Calculated properties

Crystal	Space group	Method	Remark	Result
CdO	P63/m	PET-OMat-S (machine-learned potential)	-	unit cell volume (Z = 6) 246.8 Å³
ordered AlP0.25As0.75	Fmm2, no. 42	GFN1-xTB (tight binding)	-	unit cell volume (32 atoms) 689.3 Å³
V2Ag5O8	P1, no. 1	r²SCAN	-	unit cell volume 224.8 Å³; number of atoms in the cell 15; volume per atom 14.99 Å³
Sr3BO3P	P6_3/mmc, no. 194	r²SCAN	-	unit cell volume 305.6 Å³; number of atoms in the cell 16
Fe2NiLi2O5	I4/mmm, no. 139	r2SCAN+rVV10	-	unit cell volume 175.0 Å³; number of atoms in the cell 20; volume per atom 8.750 Å³
CuNb3	Pm-3n, no. 223	r²SCAN	-	unit cell volume (Z = 2) 132.7 Å³; volume per atom 16.58 Å³
TiNbC	P4/nmm, no. 129	PBEsol	-	unit cell volume (6 atoms) 79.75 Å³; volume per atom 13.29 Å³
Zn2SSe	Pmn21	r²SCAN	-	unit cell volume (8 atoms) 168.9 Å³
CdTaN2	P4/mmm	r²SCAN	-	unit cell volume (4 atoms) 46.75 Å³; volume per atom 11.69 Å³
Ti4PdZn	P4/mmm	r²SCAN	-	unit cell volume (6 atoms) 95.88 Å³
ordered Sn0.25Si0.75	P-4m2, no. 115	PBEsol	-	unit cell volume 92.91 Å³; number of atoms in the cell 4
VAu3Cu2	P4/mmm	HISS+SOC	not the ground state; doubtful	unit cell volume 89.47 Å³; number of formula units Z 1; volume per atom 14.91 Å³
Au3Ag2Ba3	Cmcm, no. 63	r²SCAN	-	unit cell volume (Z = 4) 965.8 Å³
Mg2SnSe4	Cmc21	LDA	-	unit cell volume (Z = 4) 647.6 Å³
In4As2S3	P1	r2SCAN+rVV10	-	unit cell volume (54 atoms) 1473 Å³; volume per atom 27.28 Å³
InCd2NaS4	I-42m, no. 121	HSE06	-	unit cell volume (16 atoms) 418.0 Å³; volume per atom 26.12 Å³
AlZnCuAgSe4	P3m1, no. 156	r2SCAN+rVV10	-	unit cell volume (Z = 2) 366.7 Å³
Gd2RaF8	C2/m, no. 12	r²SCAN	-	unit cell volume 329.6 Å³; number of atoms in the cell 22; volume per atom 14.98 Å³
AuSn5Se4	I4/mmm	r2SCAN+rVV10	-	unit cell volume (20 atoms) 512.2 Å³; volume per atom 25.61 Å³
Fe3NaO5	Cc, no. 9	PBE	-	unit cell volume (36 atoms) 511.9 Å³
Pt3Ge2Si2	C2/m, no. 12	r²SCAN	-	unit cell volume 232.5 Å³; number of atoms in the cell 14
SnHfSe4	C2/m, no. 12	BEEF-vdW	-	unit cell volume 348.7 Å³; number of atoms in the cell 12; volume per atom 29.06 Å³
ScHf3Ni4	Pm	r²SCAN	-	unit cell volume (8 atoms) 128.7 Å³
K4GeSe4	P-43n, no. 218	r2SCAN+rVV10	-	unit cell volume (Z = 8) 2297 Å³; volume per atom 31.90 Å³
GaInNAs	R3m, no. 160	PET-OMat-S (machine-learned potential)	-	unit cell volume (hexagonal axes) 472.1 Å³; number of atoms in the cell 24; volume per atom 19.67 Å³
Zr2LaNaO6	P4/mmm, no. 123	PBE	-	unit cell volume 141.5 Å³; number of atoms in the cell 10
In5Cl9	R-3c, no. 167	r2SCAN+rVV10	-	unit cell volume (hexagonal axes) 2250 Å³; number of formula units Z 6
Nb2ZrC2	Immm, no. 71	MACE-MPA-0 (machine-learned potential)	-	unit cell volume 142.0 Å³; number of atoms in the cell 10; volume per atom 14.20 Å³
Pt5Cr	P4/mmm, no. 123	r²SCAN	doubtful	unit cell volume 90.31 Å³; number of formula units Z 1
Bi2BaO4	C2/m, no. 12	rev-vdW-DF2	-	unit cell volume (28 atoms) 540.1 Å³
Ag8LuNaSb4	C2/m, no. 12	PET-OMAD-S (machine-learned potential)	-	unit cell volume 579.1 Å³; number of atoms in the cell 28
orthorhombic ruthenium sesquisilicide	-	BLYP	-	unit cell volume 585.6 Å³; number of atoms in the cell 40; volume per atom 14.64 Å³